Simulation summary

According to HSE06, lithium tetrafluoroaluminate (C2/c) has a theoretical band gap of 9.95 eV.

At the HSE06 level, Pb<sub>3</sub>Fe<sub>2</sub>P<sub>4</sub>O<sub>16</sub> (P2<sub>1</sub>/c) shows a theoretical band gap of 3.59 eV.

According to HISS, AuV<sub>5</sub> (100) (Cmmm) (t<sub>film</sub> = 6.5 Å) has a theoretical band gap of 0.00 eV.

According to HSE06, PdH<sub>2</sub>S<sub>4</sub>O<sub>14</sub> (P2<sub>1</sub>/c) has a theoretical band gap of 3.43 eV.

According to HSE06, V<sub>2</sub>W<sub>2</sub>CN<sub>3</sub> (Pm) has a theoretical band gap of 0.00 eV.

According to PBEsol, Sn<sub>2</sub>PtBaSi (I4mm) has a theoretical band gap of 0.00 eV.

According to PBEsol, SnGe7Si4 (P1) has a theoretical band gap of 0.25 eV.

At the r2SCAN level, Ce3ThO8 (Pm-3m) shows a theoretical band gap of 1.98 eV.